trigonal CaBe$_{2}$P$_{2}$ (P-3m1, No. 164) by PET-OMAD-S (machine-learned potential) => lowest optical phonon at the zone centre (negative if imaginary) 152.4 cm⁻¹, mean linear thermal expansion coefficient at 300 K 10.07 10⁻⁶/K, thermal expansion coefficient across the c axis at 300 K 9.895 10⁻⁶/K, thermal expansion coefficient along the c axis at 300 K 10.41 10⁻⁶/K, mean Grüneisen parameter at 300 K 1.193, heat capacity at constant pressure at 300 K 101.95 J/(mol K)